First-principles data

compound & space group & theory & result \\
\hline
arsenopyrite-type RhP2 & P21/c & DFT-r2SCAN & band gap's slope at 300 K (by thermal expansion) 0.00 meV/K; band gap's zero point shift (by thermal expansion) 3 meV; band gap's shift at 300 K (by thermal expansion) 2 meV \\
B1 BaO & - & DFT-r2SCAN & band gap's slope at 300 K (by vibrations at a fixed lattice) -0.13 meV/K; band gap's zero point shift (by vibrations at a fixed lattice) -292 meV; band gap's shift at 300 K (by vibrations at a fixed lattice) -284 meV \\
Ag$_{2}$AlBS$_{4}$ & I-4, No. 82 & DFT-r2SCAN & band gap's slope at 300 K (by vibrations at a fixed lattice) -0.32 meV/K; band gap's zero point shift (by vibrations at a fixed lattice) -109 meV; band gap's shift at 300 K (by vibrations at a fixed lattice) -165 meV \\
Mg$_{3}$Nb$_{2}$O$_{8}$ & C2/m, No. 12 & DFT-r2SCAN & band gap's slope at 300 K (by vibrations at a fixed lattice) -0.82 meV/K; band gap's zero point shift (by vibrations at a fixed lattice) -786 meV; band gap's shift at 300 K (by vibrations at a fixed lattice) -907 meV \\